First-principles data

DFT (PBEsol) gives MgNi$_{9}$Sb$_{2}$ (space group P4/mmm, no. 123) a density of states N(E) averaged over approximately E$_{F}$ ± 0.4 eV of 0.836 states/eV per atom, a spin polarization near the Fermi level of -5.70 % and a maximum spin magnetic moment on a single atom of 0.146 μB.

r²SCAN+rVV10 gives Se$_{6}$Tl$_{2}$U$_{2}$Zr (space group C2/m, no. 12) a PDOS(E$_{F}$) of thallium 6s orbitals per eV per atom of Tl of 0.00, a PDOS(E$_{F}$) of thallium 6p orbitals per eV per atom of Tl of 0.004, a PDOS(E$_{F}$) of uranium 6d orbitals per eV per atom of U of 0.028, a PDOS(E$_{F}$) of uranium 5f orbitals per eV per atom of U of 0.25, a PDOS(E$_{F}$) of zirconium 4d orbitals per eV per atom of Zr of 0.054 and a PDOS(E$_{F}$) of selenium 4p orbitals per eV per atom of Se of 0.015.

HSE06 hybrid DFT predicts that the (20-1) surface of BaCF (space group C2/m) (ending in F over C, from the bulk band edges) has a VBM depth below vacuum of 5.9 eV.

r2SCAN meta-GGA predicts that Cu$_{2}$FePd$_{2}$ (space group C2/m, no. 12) has a stiffness coefficient c$_{46}$ of -11.5 GPa.

r2SCAN meta-GGA predicts that the (1 0 0) face of Ba$_{2}$CaO$_{6}$Re (space group P$\bar{1}$, no. 2) (half a plane of Ca termination above BaO$_{2}$) has an outward relaxation of surface Ca atoms relative to the slab center of -0.15 angstrom.

r2SCAN meta-GGA predicts that Al$_{16}$La$_{4}$Ni$_{3}$ (space group P4/mmm, no. 123) has an EFG tensor eigenvalue V$_{zz}$ for La of -4.24 ×10²¹ V/m², a quadrupole asymmetry parameter for lanthanum of 0.47, a size of the La NMR quadrupolar coupling C$_{Q}$ of 21.1 MHz and a highest NQR transition frequency for La of 4.42 MHz.

r2SCAN meta-GGA gives Nb$_{5}$P$_{4}$Pd$_{4}$ (space group I4/m, no. 87) an average self-force constant of Nb of 179 N/m, an average self-force constant of Pd of 155 N/m and an average self-force constant of P of 196 N/m.

r²SCAN shifted to the HSE06 gap gives O$_{12}$PuTa$_{4}$ (space group I4/mmm, no. 139) a direct optical absorption onset E$_{onset}$ at 1 μm⁻¹ of 3.08 eV, a calculated absorption onset relative to the band gap of 0.21 eV, a direct optical absorption onset E$_{onset}$ at 10 μm⁻¹ of 4.47 eV, a direct-transition absorption coefficient α(589 nm) of 0.00 per μm and a photovoltaic efficiency limit of a 0.5 μm film from direct optical transitions of 3.6 %.

r2SCAN meta-GGA predicts that Pt2Zn3 (space group Fdd2) has an atomic volume of 14 Å³/atom.

r2SCAN meta-GGA predicts that Rh$_{6}$V$_{3}$W (space group P2$_{1}$/m, no. 11) has a V–Rh nearest-neighbor distance of 2.61 angstrom, a nearest-neighbour spacing d(Rh–Rh) of 2.65 angstrom and a W–Rh nearest-neighbor distance of 2.67 angstrom.

r2SCAN meta-GGA predicts that AgZn$_{3}$ (space group P6$_{3}$/mmc, no. 194) has an E$_{form}$ of 0.0 eV/atom.

r²SCAN + spin-orbit coupling predicts that p-type carriers in As$_{2}$LaP (space group Pm, no. 6) (remark: The undoped crystal's own electrons and holes change the coefficient by 10 μV/K or more up to 10¹⁹ per cm³ at 300 K, up to 10²⁰ at 600 K and up to 10²¹ at 900 K, and the second set's often at heavier doping and lower temperature too. Those values, of which some even have their sign reversed, hang on the overlap, and on giving electrons and holes the same relaxation time. r2SCAN can close a real gap. HSE06 gives these bands no gap) has a max. power factor/τ (Seebeck magnitude ≥ 100 μV/K, T = 300 K) of 33 ×10¹⁰ W/(m K² s).

r²SCAN+rVV10 predicts that a monoclinic strontium metaniobate (010)/cubic HfPdSn (110) stack has a work of separation of 1.62 J m-2, a shortest film–substrate distance of 1.97 angstrom and a dipole potential step across the interface of -0.88 eV.

r²SCAN with HSE06 band edges predicts that lithium incorporated on the zinc sublattice (LiZn) in wurtzite-stannite Cu$_{2}$Se$_{4}$SiZn (in the growth that favours it most) has an energy of formation for net charge 0 with the electron chemical potential at the VBM of 0.59 eV and an energy of formation for net charge -1 with the electron chemical potential at the VBM of 0.66 eV.

r2SCAN meta-GGA gives Ag2Cu3 (space group C2/m) a calculated density of 9.744 g/cm3, a nearest-neighbor distance averaged over all atoms of 2.619 angstrom, a unit-cell parameter a of 8.534 angstrom, a b-axis lattice constant of 3.795 angstrom, a unit-cell edge length c of 5.997 angstrom and a lattice parameter β (conventional cell) of 134.5 deg.

r2SCAN meta-GGA gives LaScPd2 (space group R-3m) a calculated E$_{gap}$ of 0.0 eV.

r²SCAN+rVV10 predicts that C11H18INO6 (space group P21) has an average QTAIM charge of C of 0.57 e, an average QTAIM charge of H of 0.12 e, an average QTAIM charge of O of -1.19 e, an average QTAIM charge of N of -1.31 e and an average QTAIM charge of I of 0.02 e.

HSE06+D3(BJ) gives ZrPb2S3Se3 (space group P3m1) a calculated E$_{gap}$ of 0.3 eV.

r2SCAN meta-GGA predicts that C15 Al$_{2}$Er has a free-carrier plasma frequency of 3.87 eV, a root mean square (RMS) electron velocity on the Fermi surface of 4.21 ×10⁵ m/s and a ρ$_{0λ}$ product of 15.8 ×10⁻¹⁶ Ω m².

HSE06 hybrid DFT gives Ba4Zr3PbO12 (space group Im-3m) (-1.6% uniaxial strain along [111]) a minimum optical phonon frequency ω$_{min}$ at the Γ point (imaginary modes negative) of 44.02 1/cm.

r2SCAN meta-GGA gives CeO$_{3}$Rb$_{2}$ (space group C2/m, no. 12) (at 300 K) a grain-interior phonon thermal conductivity parallel to a at 100 nm grain size of 1.5 W/m·K, a b-axis lattice thermal conductivity of a single 100 nm grain of 1.2 W/m·K and a κ$_{L}$ along c in a single 100 nm grain of 0.86 W/m·K.

r²SCAN+U gives AgCuO$_{4}$Ru (space group Imma, no. 74) an EFG tensor eigenvalue V$_{zz}$ for Ru of 5.91 ×10²¹ V/m², a quadrupole asymmetry parameter for ruthenium of 0.90, a size of the Ru NMR quadrupolar coupling C$_{Q}$ of 65.8 MHz and a highest NQR transition frequency for Ru of 17.7 MHz.

r2SCAN meta-GGA predicts that Ba2Au6ZnAl (space group R-3m) has an EFG tensor eigenvalue V$_{zz}$ for Ba of -3.22 ×10²¹ V/m², a quadrupole asymmetry parameter for barium of 0.00, a size of the Ba NMR quadrupolar coupling C$_{Q}$ of 18.4 MHz, a highest NQR transition frequency for Ba of 9.18 MHz, an EFG tensor eigenvalue V$_{zz}$ for Zn of -6.33 ×10²¹ V/m² and a quadrupole asymmetry parameter for zinc of 0.00.

r²SCAN shifted to the HSE06 gap gives AsMgO$_{6}$V (space group P$\bar{3}$1c, no. 163) a direct optical absorption onset E$_{onset}$ at 1 μm⁻¹ of 3.01 eV, a calculated absorption onset relative to the band gap of 0.20 eV, a direct optical absorption onset E$_{onset}$ at 10 μm⁻¹ of 3.20 eV, a direct-transition absorption coefficient α(589 nm) of 0.00 per μm and a photovoltaic efficiency limit of a 0.5 μm film from direct optical transitions of 4.2 %.

r²SCAN+rVV10 predicts that C$_{12}$H$_{16}$Br$_{2}$N$_{2}$Na$_{2}$O$_{7}$S$_{2}$ (space group C2, no. 5) has an E$_{form}$ of -0.4 eV/atom.

r²SCAN+rVV10 predicts that B1 HNa has a total magnetic moment per atom of 0.0 μ_B/atom.

r²SCAN+U predicts that Ca$_{2}$GaMoO$_{6}$ (space group P2$_{1}$/c, no. 14) has an absolute difference between majority- and minority-spin VBM energies of 1.76 eV and an opposite-spin conduction band edge above the CBM of 0.56 eV.

DFT (PBEsol) predicts that CaInLa$_{2}$S (space group P4/mmm, no. 123) has an atomic volume of 31 Å³/atom.

r2SCAN meta-GGA predicts that Ta2WVS8 (space group P-6m2) has a spin polarization near the Fermi level of -15.59 % and a maximum spin magnetic moment on a single atom of 1.004 μB.

r²SCAN+rVV10 predicts that C$_{16}$H$_{14}$Cu$_{2}$I$_{2}$N$_{4}$S$_{2}$ (space group P2$_{1}$/c, no. 14) has an electron effective mass along [100] of 1.6 m_e, an electron effective mass along b of 11 m_e and an effective electron mass along c* of 13 m_e.

r2SCAN meta-GGA predicts that La2Ir4Ga3Sn (space group P-4m2) has a stiffness coefficient c$_{11}$ of 186 GPa, a stiffness coefficient c$_{12}$ of 114 GPa, a stiffness coefficient c$_{13}$ of 118 GPa, a stiffness coefficient c$_{33}$ of 202 GPa, a stiffness coefficient c$_{44}$ of 35.4 GPa and a stiffness coefficient c$_{66}$ of 37.4 GPa.

r²SCAN with HSE06 band edges gives nickel incorporated on the zinc sublattice (NiZn) in ordered ZnSe$_{0.75}$S$_{0.25}$ (space group R3m, no. 160) (site 3a at 0 0 0.25) an unpaired electron number in the q = +1 state of 3, an unpaired electron number in the q = 0 state of 2 and an unpaired electron number in the q = -1 state of 1.